DFT results

Ce₃Ru₂Au₂Si₄ in Immm, #71
functional: DFT-r2SCAN
plasma energy ħω_p: 1.90 eV
v_F,rms: 2.29 ×10⁵ m/s
product of electrical resistivity ρ and carrier mean free path λ: 33.9 ×10⁻¹⁶ Ω m²
smallest principal plasma frequency: 1.64 eV
largest principal value of ω_p: 2.15 eV
ρ × λ (best axis): 26.5 ×10⁻¹⁶ Ω m²

Cd₃Mg₃S₂Se₄ in P3m1, #156, uniaxially strained by -1% along [112̄0]
functional: DFT-r2SCAN
cell volume per atom: 26 Å³/atom

MgPd₅ in Cmmm, #65, +2.4% equibiaxial strain in (001)
functional: DFT-PBEsol
remark: without LO-TO splitting
highest Γ-point phonon frequency: 269 1/cm

MnPt₂Ni₄ in C2/m, #12
functional: DFT-PBEsol
density of electronic states g(E) within roughly 0.2 eV on either side of the Fermi level: 1.418 states/eV per atom
spin polarization ratio near the Fermi energy: -40.89 %
maximum atom-resolved spin moment: 3.413 μB

MgZnGa in P6̄m2, #187
functional: DFT-r2SCAN
cell volume per atom: 17 Å³/atom

amorphous Ge23In15Te62
functional: r²SCAN+rVV10
remark: a learned potential made the glass; this method failed its lab check; its conductivities tend to be low
thermal conductivity at 600 K from Allen-Feldman theory: 0.141 W/m·K

Mo₆PtCu in Pm3̄, #200
functional: DFT-PBEsol
electrical resistivity at 300 K: 36 μΩ-cm

Li₄SiSe₄ in Cmcm, #63
functional: r²SCAN shifted to the HSE06 gap
n_∞: 2.15
high-frequency relative permittivity: 4.61
refractive index at 589 nm: 2.24
long-wavelength Δn: 0.039
birefringence Δn at 589 nm: 0.046
V_d: 17

Ti₂Pd₃Pt₃ in P6₃/mmc, #194
functional: DFT-r2SCAN
average Bader charge of Ti: 1.66 e
average Bader charge of Pd: -0.39 e
average Bader charge of Pt: -0.72 e

CuAu₆Ga in I4/mmm, #139
functional: DFT-r2SCAN
electronic density of states N(E_F) with SO coupling: 0.26 per eV per atom

ReB2-type WB2 in P63/mmc
functional: DFT-r2SCAN
ε_2^inter(0.5 eV): 39
ε_2^inter(0.75 eV): 23
ε_2^inter(1 eV): 22
ε_2^inter(1.25 eV): 21
ε_2^inter(1.5 eV): 22
ε_2^inter(2 eV): 28

La₈Rh₃Ir in Cm, #8
functional: DFT-r2SCAN
cell volume per atom: 32 Å³/atom